According to DFT (r2SCAN), rhombohedral AlSi2As [R3m, #160] has a cell volume V (hexagonal axes, 84 atoms) of 1805 Å³.
According to DFT (r2SCAN), monoclinic Ca3MgU2N6 [C2/m, #12] has a volume of the conventional unit cell (24 atoms) of 343.0 Å³ and a volume per atom of 14.29 Å³.
According to DFT (r2SCAN), cubic Ca3GdSbTe3 [Pm-3m, #221] has a unit cell volume (Z = 1) of 255.5 Å³.
According to DFT (r2SCAN), CsSrIrH6 [P312] has a cell volume (Z = 1) of 165.4 Å³.
According to DFT (PBEsol), monoclinic carbon dioxide [Cc, #9] has a conventional cell volume of 190.0 Å³, a number of formula units Z of 8 and a volume per atom of 7.917 Å³.
At the DFT (r2SCAN) level, tetragonal iron thiogermanate [I-42m, #121] shows a conventional cell volume of 291.8 Å³, a number of formula units Z of 2 and a volume per atom of 20.84 Å³.
According to PET-MAD-S 1.6 (machine-learned potential), ScRe2 [P63/mmc] has a conventional cell volume (Z = 4) of 204.6 Å³.
According to DFT (r2SCAN), monoclinic HfZr5N6 [C2/m, #12] has a unit cell volume of 287.5 Å³ and a number of formula units Z of 2.
According to DFT (r2SCAN), hexagonal close-packed lutecium has a cell volume V of 57.99 Å³ and a number of atoms in the cell of 2.
According to r²SCANh, Mo2O3 [R-3c] has a cell volume (hexagonal axes, Z = 6) of 321.0 Å³.
At the DFT (PBE) level, YInN2 [P4/mmm] shows a unit cell volume (4 atoms) of 56.15 Å³ and a volume per atom of 14.04 Å³.
According to r²SCANh, wurtzite-stannite Cu2CdSiSe4 has a volume of the unit cell (Z = 2) of 358.1 Å³ and a volume per atom of 22.38 Å³.
According to DFT (PBE), TaInS2 [P63/mmc] has a volume of the unit cell (Z = 2) of 173.6 Å³ and a volume per atom of 21.70 Å³.
According to DFT (PBEsol), ZnCdHg2SeTe3 [Pmm2] has a cell volume V of 248.8 Å³ and a number of formula units Z of 1.
At the DFT (r2SCAN) level, orthorhombic V15Fe [Cmmm, #65] shows a unit cell volume of 416.5 Å³ and a number of atoms in the cell of 32.
According to PET-OMAD-S (machine-learned potential), CuPt-ordered InAlP2 [R3m] has a volume of the conventional unit cell (hexagonal axes, 12 atoms) of 273.8 Å³.
According to DFT (LDA), tetragonal HfNb2Cu [P4/mmm, #123] has a conventional cell volume of 65.68 Å³, a number of formula units Z of 1 and a volume per atom of 16.42 Å³.
According to GFN1-xTB (tight binding), hexagonal SiGe [P6_3/mmc, #194] has a unit cell volume of 74.34 Å³ and a number of formula units Z of 2.
According to DFT (LDA), monoclinic Na2PdO3 [C2/m, #12] has a unit cell volume (Z = 4) of 253.8 Å³.
According to PET-MAD-S 1.6 (machine-learned potential), monoclinic Sr2Ag4AlPbGe2 [C2, #5] has a cell volume V (20 atoms) of 460.9 Å³.
At the GFN1-xTB (tight binding) level, In3BP4 [P-4m2] shows a unit-cell volume of 181.3 Å³ and a number of formula units Z of 1.
At the PBE+U level, CsFeTa2O7 [Pmc21] shows a volume of the unit cell (22 atoms) of 315.5 Å³ and a volume per atom of 14.34 Å³.
According to DFT (r2SCAN), ThMgH6 [R-3m] has a unit cell volume (hexagonal axes, Z = 3) of 229.7 Å³.
According to LAK, cubic Sn3Pb [Pm-3m, #221] has a unit cell volume of 124.8 Å³ and a number of atoms in the cell of 4.
At the MACE-MPA-0 (machine-learned potential) level, LaYO3 [Cm] shows a unit-cell volume (Z = 6) of 465.0 Å³.
At the DFT (PBEsol) level, cubic LiPdIn2 [Fm-3m, #225] shows a unit-cell volume (16 atoms) of 276.4 Å³ and a volume per atom of 17.27 Å³.
According to PBE+U, Li2Ti2MnO7 [P21/m] has a volume of the unit cell of 261.8 Å³ and a number of atoms in the cell of 24.
According to revTPSS, gallium(III) antimonide-I has a unit cell volume (Z = 4) of 228.7 Å³.
According to DFT (r2SCAN), tetragonal LaCu2SiAs [I4mm, #107] has a cell volume (Z = 2) of 177.1 Å³.
At the hybrid DFT (HSE06) level, orthorhombic LaYRu2Ge2Si4 [Amm2, #38] shows a unit cell volume (20 atoms) of 358.8 Å³.
According to DFT (r2SCAN), monoclinic CuSn2As3 [Cc, #9] has a cell volume of 613.7 Å³ and a number of atoms in the cell of 24.
According to hybrid DFT (HSE06), Ti5W [P-1] has a unit cell volume (Z = 1) of 101.2 Å³.